When W replacing Bi (WBi) (9-fold site) in Bi3Ca5O (space group Fmmm) (1 in 12) is calculated with GGA-PBEsol, the substitution energy is 7.03 eV.
We ran HSE06 hybrid DFT on O substituting for N (next to 2 Hf, 2 Ta and 2 Zr) in HfZr3Ta2N6 (space group Cm) (1 in 18) (remark: doubtful: it includes the strain energy of another functional's geometry) and found that its substitution energy is -1.10 eV.
When Rh replacing Pt (RhPt) in Al3CuNi3Pt (space group P4mm) (1 in 4) is calculated with GGA-PBEsol, the substitution energy is 0.12 eV.
We ran r2SCAN meta-GGA on Sb replacing Sn (SbSn) (next to 2 Ge and 2 Sn) in Sn2GeSi (space group I212121) (1 in 16) (remark: doubtful) and found that its substitution energy is 0.38 eV.
When Sn replacing vanadium (Sn_V) in V2NAs (space group P63/mmc) (1 in 16) is calculated with PET-OMAD-S (machine-learned potential), the substitution energy is 5.20 eV.
When Nb replacing Ta (NbTa) in Co4FeTa (space group F-43m) (1 in 4) is calculated with HSE06 hybrid DFT, the substitution energy is 0.10 eV.
When Al substituting for Si in BaSi2 (space group P4332) (1 in 32) is calculated with r2SCAN meta-GGA, the substitution energy is 0.30 eV.
We ran GGA-PBEsol on Ta substituting for Hf in Hf2Co3NiSi4 (space group P-4m2) (1 in 8) and found that its substitution energy is 1.29 eV.
We ran SevenNet-0 (machine-learned potential) on P replacing O (PO) (site 3 of 8) in Ti3NbO8 (space group Cm) (1 in 24) and found that its substitution energy is 6.12 eV.
When Ir replacing Ge (IrGe) in chalcopyrite CdGeAs2 (1 in 8) is calculated with PET-MAD-S 1.6 (machine-learned potential), the substitution energy is 1.17 eV.
We ran HSE06 hybrid DFT on Bi-site Ir in kawazulite (Bi<sub>2</sub>Te<sub>2</sub>Se) (1 in 14) (remark: doubtful: it includes the strain energy of another functional's geometry) and found that its substitution energy is 0.42 eV.
When I replacing Se (ISe) in MoWS3Se (space group P-3m1) (1 in 6) is calculated with r²SCAN+D3(BJ)-ATM, the substitution energy is 1.84 eV.